At the r²SCAN+rVV10 level, Ni$_{3}$S$_{2}$(10$\bar{1}$1) covered by VN(100) shows an ideal work of separation of 1.29 J m-2, a closest atomic contact across the interface of 2.05 Å and a Φ(VN) − Φ(Ni$_{3}$S$_{2}$) of -0.811 eV. At the r²SCAN+rVV10 level, V$_{2}$GaC(0001) covered by Co$_{2}$MnSi(111) shows an ideal work of separation of 4.81 J m-2, a closest atomic contact across the interface of 2.07 Å and a Φ(Co$_{2}$MnSi) − Φ(V$_{2}$GaC) of -1.12 eV. At the r²SCAN+rVV10 level, Ir(111) on LaScO$_{3}$(001) (remark: this method failed a lab check: a work of adhesion's change between two substrates) shows an ideal work of separation of 1.58 J m-2, an effective work of adhesion min(W$_{sep}$, 2γ_metal) of 1.58 J m-2 and a Young's contact angle of 117 deg. At the r²SCAN+rVV10 level, double-layer ThTe$_{3}$ (remark: this method failed a lab check: work of separation) shows a W$_{sep}$ of 0.29 J m-2. According to r²SCAN+rVV10, CaSe(100) covered by HgF$_{2}$(100) has an ideal work of separation of 1.24 J m-2, a closest atomic contact across the interface of 2.16 Å and a dipole potential step across the interface of 1.95 eV. At the r²SCAN+rVV10 level, Fm-3m NdN(100) on Fm-3m Ar(100), fit 2 shows an ideal work of separation of 0.142 J m-2, a closest atomic contact across the interface of 3.39 Å and a dipole potential step across the interface of 0.633 eV. According to r²SCAN+rVV10, Zr$_{3}$Al$_{3}$C$_{5}$(0001) covered by Ti(0001) has an ideal work of separation of 3.38 J m-2, a closest atomic contact across the interface of 2.06 Å and a Φ(Ti) − Φ(Zr$_{3}$Al$_{3}$C$_{5}$) of 0.273 eV. According to r²SCAN+rVV10, TiO$_{2}$(110) (P4$_{2}$/mnm) covered by ScPt(110) (remark: this method failed a lab check: work of separation) has an ideal work of separation of 1.89 J m-2.